- BaSrCl4 [P4/mmm], +2.4% biaxial strain in the (110) plane, other dimensions held: HSE06+BSE refractive index at 589 nm with excitons 1.838